Compound & Symmetry & Case & Method & Result \\
\hline
Ag$_2$SbTe$_3$ & Immm & - & r2SCAN+rVV10 & Ag 4d orbital occupancy per atom 9.8; band center ε_4d − E$_F$ of occupied Ag states -4.31 eV; Sb 5s orbital occupancy per atom 1.8; band center ε_5s − E$_F$ of occupied Sb states -9.23 eV; Sb 5p orbital occupancy per atom 2.8; Te 5s orbital occupancy per atom 1.9 \\
Al$_2$MgO$_4$ & R$\bar{3}$ & - & HSE & theoretical minimum direct energy gap 6.01 eV \\
RhRuZrY$_4$N & C2 & - & GGA-PBEsol & modulus of rigidity 36 GPa; E-modulus 96 GPa \\
SrCu2GeSe4 & Ama2 & Li on Sr's site, in the growth that favours it most & r2SCAN with HSE06 band edges & defect formation energy E^f for a mid-gap Fermi level 0.54 eV \\